First-principles data

Within r2SCAN meta-GGA, cubic Au₃Bi₄La₃ (I-43d) is found to have a r2SCAN-BTE phonon thermal conductivity at room temperature, maximised over all directions of 1.32 W m⁻¹ K⁻¹.
hexagonal AlHNaP (P6₃mc) was studied in r²SCAN+rVV10, where its r2SCAN-BTE phonon thermal conductivity at room temperature, maximised over all directions equals 6.67 W m⁻¹ K⁻¹.
monoclinic HfS₃ (P2₁/m) was studied in r²SCAN+rVV10, where its r2SCAN-BTE phonon thermal conductivity at room temperature, maximised over all directions equals 24.33 W m⁻¹ K⁻¹.
Within r²SCAN+rVV10, rhombohedral Po₃SbSc (R3m) (temperature: 300) is found to have a r2SCAN-BTE phonon thermal conductivity at room temperature, maximised over all directions of 2.78 W m⁻¹ K⁻¹, an average LTC at room temperature excluding isotope scattering, from r2SCAN Boltzmann transport calculations of 2.21 W m⁻¹ K⁻¹, a fractional four-phonon contribution to the inverse lifetime of heat-carrying phonons at room temperature from Boltzmann transport theory at the r2SCAN level of 11.0 %, a mean free path above which phonons carry half of the heat at room temperature (Boltzmann transport, r²SCAN) of 21.1 nm, a κL along a at room temperature (BTE, r2SCAN) of 2.78 W m⁻¹ K⁻¹ and a BTE-calculated b-direction phonon thermal conductivity κph at room temperature in r2SCAN of 2.78 W m⁻¹ K⁻¹.
Within r2SCAN meta-GGA, hexagonal GaO₃Sc (P6₃cm) is found to have a r2SCAN-BTE phonon thermal conductivity at room temperature, maximised over all directions of 13.27 W m⁻¹ K⁻¹.
Within r²SCAN+rVV10, α-MoO3 (Pnma) is found to have a r2SCAN-BTE phonon thermal conductivity at room temperature, maximised over all directions of 12.27 W m⁻¹ K⁻¹.
tetragonal GaO₄P (I-4) (temperature: 300) was studied in r²SCAN+rVV10, where its r2SCAN-BTE phonon thermal conductivity at room temperature, maximised over all directions equals 6.84 W m⁻¹ K⁻¹, its average LTC at room temperature excluding isotope scattering, from r2SCAN Boltzmann transport calculations equals 6.32 W m⁻¹ K⁻¹, its fractional four-phonon contribution to the inverse lifetime of heat-carrying phonons at room temperature from Boltzmann transport theory at the r2SCAN level equals 50.8 %, its mean free path above which phonons carry half of the heat at room temperature (Boltzmann transport, r²SCAN) equals 19.4 nm, its κL along a at room temperature (BTE, r2SCAN) equals 6.84 W m⁻¹ K⁻¹ and its BTE-calculated b-direction phonon thermal conductivity κph at room temperature in r2SCAN equals 6.84 W m⁻¹ K⁻¹.
Within r2SCAN meta-GGA, α-Ba₂F₈Zr is found to have a r2SCAN-BTE phonon thermal conductivity at room temperature, maximised over all directions of 1.38 W m⁻¹ K⁻¹.
Within r2SCAN meta-GGA, triclinic Lu₄O₁₂Zr₃ (P-1) is found to have a r2SCAN-BTE phonon thermal conductivity at room temperature, maximised over all directions of 5.63 W m⁻¹ K⁻¹.
Ba3Ir(CN)3 (P63/m) was studied in r2SCAN meta-GGA, where its r2SCAN-BTE phonon thermal conductivity at room temperature, maximised over all directions equals 2.86 W m⁻¹ K⁻¹.
Within r2SCAN meta-GGA, monoclinic CdCu₂S₂Se₂Si (C2) is found to have a r2SCAN-BTE phonon thermal conductivity at room temperature, maximised over all directions of 3.51 W m⁻¹ K⁻¹.
Within r²SCAN+rVV10, In7As5S3 (R3m) (temperature: 300, grain: 50) is found to have a r2SCAN-BTE phonon thermal conductivity at room temperature, maximised over all directions of 8.44 W m⁻¹ K⁻¹, an average LTC at room temperature excluding isotope scattering, from r2SCAN Boltzmann transport calculations of 7.96 W m⁻¹ K⁻¹, a fractional four-phonon contribution to the inverse lifetime of heat-carrying phonons at room temperature from Boltzmann transport theory at the r2SCAN level of 16.9 %, a mean free path above which phonons carry half of the heat at room temperature (Boltzmann transport, r²SCAN) of 170.4 nm, a κL along a at room temperature (BTE, r2SCAN) of 7.71 W m⁻¹ K⁻¹ and a BTE-calculated b-direction phonon thermal conductivity κph at room temperature in r2SCAN of 7.71 W m⁻¹ K⁻¹.
Within r2SCAN meta-GGA, orthorhombic HfO₄Sn (Pmmm) is found to have a r2SCAN-BTE phonon thermal conductivity at room temperature, maximised over all directions of 37.16 W m⁻¹ K⁻¹.
rhombohedral B₆Ba₇HfO₁₈ (R-3) (temperature: 300) was studied in r2SCAN meta-GGA, where its r2SCAN-BTE phonon thermal conductivity at room temperature, maximised over all directions equals 1.23 W m⁻¹ K⁻¹, its average LTC at room temperature excluding isotope scattering, from r2SCAN Boltzmann transport calculations equals 1.12 W m⁻¹ K⁻¹, its fractional four-phonon contribution to the inverse lifetime of heat-carrying phonons at room temperature from Boltzmann transport theory at the r2SCAN level equals 13.5 %, its mean free path above which phonons carry half of the heat at room temperature (Boltzmann transport, r²SCAN) equals 15.7 nm, its κL along a at room temperature (BTE, r2SCAN) equals 1.05 W m⁻¹ K⁻¹ and its BTE-calculated b-direction phonon thermal conductivity κph at room temperature in r2SCAN equals 1.05 W m⁻¹ K⁻¹.
rock-salt BaS (temperature: 300) was studied in r2SCAN meta-GGA, where its r2SCAN-BTE phonon thermal conductivity at room temperature, maximised over all directions equals 7.58 W m⁻¹ K⁻¹, its average LTC at room temperature excluding isotope scattering, from r2SCAN Boltzmann transport calculations equals 7.61 W m⁻¹ K⁻¹, its fractional four-phonon contribution to the inverse lifetime of heat-carrying phonons at room temperature from Boltzmann transport theory at the r2SCAN level equals 13.0 %, its mean free path above which phonons carry half of the heat at room temperature (Boltzmann transport, r²SCAN) equals 176.6 nm, its κL along a at room temperature (BTE, r2SCAN) equals 7.58 W m⁻¹ K⁻¹ and its BTE-calculated b-direction phonon thermal conductivity κph at room temperature in r2SCAN equals 7.58 W m⁻¹ K⁻¹.
tetragonal BeCu₂GeS₄ (I-4) (temperature: 300) was studied in r2SCAN meta-GGA, where its r2SCAN-BTE phonon thermal conductivity at room temperature, maximised over all directions equals 8.32 W m⁻¹ K⁻¹, its average LTC at room temperature excluding isotope scattering, from r2SCAN Boltzmann transport calculations equals 8.39 W m⁻¹ K⁻¹, its fractional four-phonon contribution to the inverse lifetime of heat-carrying phonons at room temperature from Boltzmann transport theory at the r2SCAN level equals 11.4 %, its mean free path above which phonons carry half of the heat at room temperature (Boltzmann transport, r²SCAN) equals 161.0 nm, its κL along a at room temperature (BTE, r2SCAN) equals 8.32 W m⁻¹ K⁻¹ and its BTE-calculated b-direction phonon thermal conductivity κph at room temperature in r2SCAN equals 8.32 W m⁻¹ K⁻¹.